Calculated properties

Hf2OsIn3 (P6_3/mmc, #194)
functional: DFT-PBEsol
bulk modulus: 142 GPa

CaZnBi2 (I4/mmm, #139)
functional: r2SCAN+rVV10
colour CIELAB (L*): 74
colour CIELAB (a*): 1
colour CIELAB (b*): -14
colour CIELAB (C*): 14